According to r2SCAN, tungsten mononitride (space group Pm-3m, no. 221) has a D_calc of 14.29 g/cm³, an E_coh of 6.86 eV/atom and a density of states at the Fermi level of 0.257 per eV per atom. When WN (hexagonal, P-6m2) is measured, the density is 15940 kg/m³.